Simulation summary

At the r2SCAN+rVV10 level, CsLa2CuSe4 (Cmcm) (at 300 K) shows a κ_lat of 1.9 W m-1 K-1, a lattice contribution to thermal conductivity in the isotopically pure limit of 2.0 W m-1 K-1, a lattice thermal conductivity of a polycrystal with 100 nm grains of 1.4 W m-1 K-1, a lattice thermal diffusivity of 1.4 mm²/s, a CV of 1.35 MJ/(m³ K) and a heat-capacity-weighted anharmonic linewidth-to-frequency ratio in percent of 2.4.